Calculated properties

formula; space group; system; method; result
Mn2SnF8; C2/m; -; r2SCAN+U; "bulk over shear modulus 2.57; longitudinal sound speed 4.54 km/s; transverse sound speed 2.30 km/s; mean sound speed 2.57 km/s; Debye temperature 329 K; minimum lattice thermal conductivity 0.93 W/(m K)"
Fe2PdAg; P4/nmm; -; r2SCAN; energy of formation -0.08 eV/atom
TaPdPt4; C2/m; -; r2SCAN; "reflectance (450 nm) 59 %; reflectance (550 nm) 58 %; reflectance (633 nm) 59 %; reflectance (650 nm) 59 %"
Ca3Pd3Ag; Cmcm; -; r2SCAN; "colour CIELAB (L*) 77; colour CIELAB (a*) -1; colour CIELAB (b*) 9; colour CIELAB (C*) 9"
ScV2Re3C4; P63/mmc; -; r2SCAN; "density 11.43 g/cm³; energy above competing phases 114 meV/atom; cohesive energy 6.92 eV/atom; states at Fermi level 0.36 per eV per atom"
LuAu2; P6/mmm; under uniaxial strain of +2.4% in the [0001] direction; vdW-DF-cx; calculated band gap 0.00 eV
LaYBiAs; R3m; -; r2SCAN+rVV10; states at Fermi level with spin-orbit coupling 0.15 per eV per atom
Ti2RhPt; P4/mmm; -; r2SCAN; "width of hyperbolic range 0.00 eV; mean interband ε2 from 800 to 2500 nm 28"